DFT results

- monoclinic B2C3Th3 [#10]: r2SCAN interband ε2 (3 eV) 8.5, interband ε2 (5 eV) 6.5